According to r2SCAN + SOC, electrons as charge carriers in La₂SiO₄(CN₂) [P1̄] (remark: The electrons are so heavy that they may hop rather than move in bands, which the calculation assumes) has a Seebeck coefficient at 600 K (doping 1e+18 per cm³) of -818 μV/K, a Seebeck coefficient at 600 K (doping 1e+19 per cm³) of -620 μV/K, a Seebeck coefficient at 600 K (doping 1e+20 per cm³) of -421 μV/K and a Seebeck coefficient at 600 K (doping 1e+21 per cm³) of -221 μV/K.
According to HSE06 + SOC, electrons in Ba4Nb2O9 [P-3m1] has a Seebeck coefficient at 600 K (doping 1e+18 per cm³) of -731 μV/K, a Seebeck coefficient at 600 K (doping 1e+19 per cm³) of -533 μV/K, a Seebeck coefficient at 600 K (doping 1e+20 per cm³) of -336 μV/K and a Seebeck coefficient at 600 K (doping 1e+21 per cm³) of -143 μV/K.
At the r2SCAN + SOC level, electrons in Ba2In2O5 [P4/mmm] (remark: The undoped crystal's own electrons and holes change the coefficient by 10 μV/K or more up to 10¹⁸ per cm³ at 900 K, and the second set's often at heavier doping and lower temperature too. Those values hang on the gap, and on giving electrons and holes the same relaxation time. r2SCAN usually makes a gap too narrow. HSE06 gives these bands a gap of 1.45 eV) shows a Seebeck coefficient at 600 K (doping 1e+18 per cm³) of -395 μV/K, a Seebeck coefficient at 600 K (doping 1e+19 per cm³) of -207 μV/K and a Seebeck coefficient at 600 K (doping 1e+20 per cm³) of -70 μV/K.
According to HSE06 + SOC, electrons in Nb3TeI7 [P3m1] has a Seebeck coefficient at 600 K (doping 1e+18 per cm³) of -651 μV/K, a Seebeck coefficient at 600 K (doping 1e+19 per cm³) of -453 μV/K, a Seebeck coefficient at 600 K (doping 1e+20 per cm³) of -262 μV/K and a Seebeck coefficient at 600 K (doping 1e+21 per cm³) of -86 μV/K.
According to r2SCAN + SOC, electrons as charge carriers in mercury(II) iodide nitrate [Pnma] has a Seebeck coefficient at 600 K (doping 1e+18 per cm³) of -668 μV/K, a Seebeck coefficient at 600 K (doping 1e+19 per cm³) of -470 μV/K, a Seebeck coefficient at 600 K (doping 1e+20 per cm³) of -275 μV/K and a Seebeck coefficient at 600 K (doping 1e+21 per cm³) of -96 μV/K.
According to HSE06 + SOC, electrons as charge carriers in CaAl2Si2-type BaMg₂As₂ has a Seebeck coefficient at 600 K (doping 1e+18 per cm³) of -609 μV/K, a Seebeck coefficient at 600 K (doping 1e+19 per cm³) of -411 μV/K, a Seebeck coefficient at 600 K (doping 1e+20 per cm³) of -220 μV/K and a Seebeck coefficient at 600 K (doping 1e+21 per cm³) of -73 μV/K.
At the r2SCAN + SOC level, electrons as charge carriers in platinum tetrafluoride [Fdd2] (remark: The electrons are so heavy that they may hop rather than move in bands, which the calculation assumes) shows a Seebeck coefficient at 600 K (doping 1e+18 per cm³) of -830 μV/K, a Seebeck coefficient at 600 K (doping 1e+19 per cm³) of -632 μV/K, a Seebeck coefficient at 600 K (doping 1e+20 per cm³) of -434 μV/K and a Seebeck coefficient at 600 K (doping 1e+21 per cm³) of -234 μV/K.
According to HSE06 + SOC, holes in SrZn2As2 [P-3m1] has a Seebeck coefficient at 600 K (doping 1e+18 per cm³) of 487 μV/K, a Seebeck coefficient at 600 K (doping 1e+19 per cm³) of 298 μV/K, a Seebeck coefficient at 600 K (doping 1e+20 per cm³) of 141 μV/K and a Seebeck coefficient at 600 K (doping 1e+21 per cm³) of 55 μV/K.
At the r2SCAN + SOC level, p-type carriers in ZrIrBi [F4̄3m] (remark: The undoped crystal's own electrons and holes change the coefficient by 10 μV/K or more up to 10¹⁸ per cm³ at 600 K and up to 10¹⁹ at 900 K, and the second set's often at heavier doping and lower temperature too. Those values, of which some even have their sign reversed, hang on the gap, and on giving electrons and holes the same relaxation time. HSE06 gives these bands a gap of 0.77 eV) shows a Seebeck coefficient at 600 K (doping 1e+18 per cm³) of 375 μV/K, a Seebeck coefficient at 600 K (doping 1e+19 per cm³) of 395 μV/K, a Seebeck coefficient at 600 K (doping 1e+20 per cm³) of 215 μV/K and a Seebeck coefficient at 600 K (doping 1e+21 per cm³) of 108 μV/K.
At the r2SCAN + SOC level, p-type carriers in bismuth telluride [R3m] (remark: The undoped crystal's own electrons and holes change the coefficient by 10 μV/K or more up to 10¹⁸ per cm³ at 300 K, up to 10²⁰ at 600 K and up to 10²⁰ at 900 K, and the second set's often at heavier doping and lower temperature too. Those values, of which some even have their sign reversed, hang on the gap, and on giving electrons and holes the same relaxation time. r2SCAN usually makes a gap too narrow. HSE06 gives these bands a gap of 0.25 eV) shows a Seebeck coefficient at 600 K (doping 1e+18 per cm³) of -66 μV/K, a Seebeck coefficient at 600 K (doping 1e+19 per cm³) of 75 μV/K, a Seebeck coefficient at 600 K (doping 1e+20 per cm³) of 256 μV/K and a Seebeck coefficient at 600 K (doping 1e+21 per cm³) of 127 μV/K.
According to r2SCAN + SOC, electrons as charge carriers in Sr₂PN₃ [Cmce] has a Seebeck coefficient at 600 K (doping 1e+18 per cm³) of -566 μV/K, a Seebeck coefficient at 600 K (doping 1e+19 per cm³) of -371 μV/K, a Seebeck coefficient at 600 K (doping 1e+20 per cm³) of -199 μV/K and a Seebeck coefficient at 600 K (doping 1e+21 per cm³) of -75 μV/K.
At the HSE06 + SOC level, electrons in BaSr2As2 [P-3m1] shows a Seebeck coefficient at 600 K (doping 1e+18 per cm³) of -642 μV/K, a Seebeck coefficient at 600 K (doping 1e+19 per cm³) of -445 μV/K, a Seebeck coefficient at 600 K (doping 1e+20 per cm³) of -253 μV/K and a Seebeck coefficient at 600 K (doping 1e+21 per cm³) of -101 μV/K.